Simulation summary

Q: What does PBEsol+DMFT give for rhombohedral CoRh2SeS3 (R-3m)?
A: The electronic heat capacity coefficient γ is 10.332 mJ/(mol K²).

Task: estimate the PBEsol+DMFT result for tetragonal TiZnRhGa (I-4m2).
Answer: electronic heat capacity coefficient γ 1.720 mJ/(mol K²)

Task: estimate the PBEsol+DMFT result for tetragonal Sc4FeAl3 (P4/mmm) (+0.8% biaxial strain parallel to (001)).
Answer: electronic heat capacity coefficient γ 9.080 mJ/(mol K²)

Q: What does PBEsol+DMFT give for trigonal Ni2Cd3 (P-3m1) (lattice parameters set to Pd2Cd3 values)?
A: The electronic heat capacity coefficient γ is 11.365 mJ/(mol K²).

Task: estimate the PBEsol+DMFT result for tetragonal CaRuCoAs2 (I-4m2).
Answer: electronic heat capacity coefficient γ 5.905 mJ/(mol K²)

Task: estimate the PBEsol+DMFT result for tetragonal ZrNiGe4 (P4/mmm).
Answer: electronic heat capacity coefficient γ 7.254 mJ/(mol K²)

Task: estimate the PBEsol+DMFT result for Ru13Ir3 (P4/mmm).
Answer: electronic heat capacity coefficient γ 181.3 mJ/(mol K²)

Task: estimate the PBEsol+DMFT result for trigonal RhCu2Al3 (P-3m1).
Answer: electronic heat capacity coefficient γ 2.994 mJ/(mol K²)

Q: What does PBEsol+DMFT give for tetragonal Zr2RuZn (P4/mmm)?
A: The electronic heat capacity coefficient γ is 4.580 mJ/(mol K²).

Task: estimate the PBEsol+DMFT result for orthorhombic MoCo5 (Cmmm) (+1.5% biaxial strain parallel to (100)).
Answer: electronic heat capacity coefficient γ 53.034 mJ/(mol K²)

Task: estimate the PBEsol+DMFT result for trigonal TiPtS2Se2 (P-3m1) (under 6 GPa).
Answer: electronic heat capacity coefficient γ 4.344 mJ/(mol K²)

Q: What does PBEsol+DMFT give for VTi3C3N (R3m)?
A: The electronic heat capacity coefficient γ is 7.024 mJ/(mol K²).

Task: estimate the PBEsol+DMFT result for Co6Sn5Al (Cmmm) (+2.4% biaxial strain in the (010) plane).
Answer: electronic heat capacity coefficient γ 73.94 mJ/(mol K²)

Task: estimate the PBEsol+DMFT result for tetragonal RuTiAl (I4mm) ([110]–[001] shear strain: +2.25%).
Answer: electronic heat capacity coefficient γ 17.577 mJ/(mol K²)

Q: What does PBEsol+DMFT give for hexagonal Ti3Co2Ga3 (P-62m)?
A: The electronic heat capacity coefficient γ is 11.352 mJ/(mol K²).

Q: What does PBEsol+DMFT give for Nb (Fd-3m)?
A: The electronic heat capacity coefficient γ is 2.415 mJ/(mol K²).
As measured, Nb (Im-3m) has a Sommerfeld coefficient of 7.7 mJ/(mol K²).

Task: estimate the PBEsol+DMFT result for trigonal CoNiAg (P3m1) (lattice parameters set to CoNiCu values).
Answer: electronic heat capacity coefficient γ 40.71 mJ/(mol K²)

Task: estimate the PBEsol+DMFT result for cubic NbCo2Zn (Fm-3m).
Answer: electronic heat capacity coefficient γ 17.204 mJ/(mol K²)

Q: What does PBEsol+DMFT give for the (0001) facet of hexagonal CoAl3 (P63/mmc) (3.7 Å thick layer)?
A: The electronic heat capacity coefficient γ is 13.112 mJ/(mol K²).

Q: What does PBEsol+DMFT give for trigonal CoAuCuBi3 (P-3m1) (-1.6% biaxial strain parallel to (11-20))?
A: The electronic heat capacity coefficient γ is 10.776 mJ/(mol K²).

Task: estimate the PBEsol+DMFT result for Rh2ZnAuBi8 (I4/mmm).
Answer: electronic heat capacity coefficient γ 12.82 mJ/(mol K²)

Q: What does PBEsol+DMFT give for hexagonal Hf6CoTe2 (P-62m) (lattice parameters set to Hf6CoSe2 values)?
A: The electronic heat capacity coefficient γ is 10.962 mJ/(mol K²).

Q: What does PBEsol+DMFT give for PtNiSe4 (P2/m) (on the lattice of PtNiS4)?
A: The electronic heat capacity coefficient γ is 7.452 mJ/(mol K²).

Task: estimate the PBEsol+DMFT result for rhombohedral LiTi2C (R-3m).
Answer: electronic heat capacity coefficient γ 12.068 mJ/(mol K²)

Task: estimate the PBEsol+DMFT result for the (100) surface of HfNb2IrO8 (Cmmm) (10.2 Å film).
Answer: electronic heat capacity coefficient γ 16.69 mJ/(mol K²)

Task: estimate the PBEsol+DMFT result for W2CoAl3 (R-3m).
Answer: electronic heat capacity coefficient γ 4.002 mJ/(mol K²)

Task: estimate the PBEsol+DMFT result for V2MoSe8 (Cmm2).
Answer: electronic heat capacity coefficient γ 17.19 mJ/(mol K²)

Task: estimate the PBEsol+DMFT result for tetragonal Pt2NiIn (P4/mmm).
Answer: electronic heat capacity coefficient γ 23.316 mJ/(mol K²)

Task: estimate the PBEsol+DMFT result for tetragonal AlNb4 (I4/m) (lattice parameters set to AlW4 values).
Answer: electronic heat capacity coefficient γ 12.250 mJ/(mol K²)

Q: What does PBEsol+DMFT give for orthorhombic FeCoSi (Pnma)?
A: The electronic heat capacity coefficient γ is 19.902 mJ/(mol K²).

Task: estimate the PBEsol+DMFT result for cubic Ba2TiSnSe6 (Fm-3m).
Answer: electronic heat capacity coefficient γ 7.02 mJ/(mol K²)

Task: estimate the PBEsol+DMFT result for the (10-10) facet of hexagonal Zr3PtPd2Al3 (P-62m) (6.0 Å thick layer).
Answer: electronic heat capacity coefficient γ 15.228 mJ/(mol K²)